Task: estimate the r2SCAN+DMFT at 600 K result for β′-lithium nickel phosphate.
Answer: proportion of states on the magnetic ions at the poorer edge of the DMFT band gap, defined as 0 if the gap is absent or set by a broad band 77 %

Task: estimate the r2SCAN+rVV10 result for copper(111)/copper gallium diselenide (101).
Answer: shortest nearest-neighbour distance across the interface 2.29 Å and interface dipole barrier -0.0720 eV

Task: estimate the r2SCAN result for Cr2 Ir2 Ni5 [No. 2].
Answer: EFG tensor eigenvalue Vzz for Cr -1.39 ×10²¹ V/m², EFG asymmetry parameter η at the Cr site 0.62, absolute value of the nuclear quadrupole coupling constant of chromium 5.06 MHz and highest ν_NQR(Cr) 2.69 MHz

Task: estimate the r2SCAN result for Ga1 Hf1 Ru2 [No. 123].
Answer: EFG tensor eigenvalue Vzz for Ru -5.73 ×10²¹ V/m², EFG asymmetry parameter η at the Ru site 0.52, absolute value of the nuclear quadrupole coupling constant of ruthenium 63.7 MHz, highest ν_NQR(Ru) 18.2 MHz, EFG tensor eigenvalue Vzz for Hf -2.26 ×10²¹ V/m² and EFG asymmetry parameter η at the Hf site 0.00

Task: estimate the r2SCAN result for Br1 Hg4 In1 [No. 2].
Answer: E_f -0.21 eV atom⁻¹

Task: estimate the r2SCAN result for Cu6GeSi [Fm-3m].
Answer: shear modulus 58 GPa and modulus of elasticity 154 GPa

Task: estimate the r2SCAN+U result for Sr8Mn7O22 [Cmce].
Answer: E_f -2.57 eV atom⁻¹

Q: What does r2SCAN+rVV10 give for indium borate (101̄4)/iridium trifluoride (101̄4)?
A: The work of separation is 2.96 J/m², the shortest nearest-neighbour distance across the interface is 2.05 Å and the interface dipole barrier is -2.21 eV.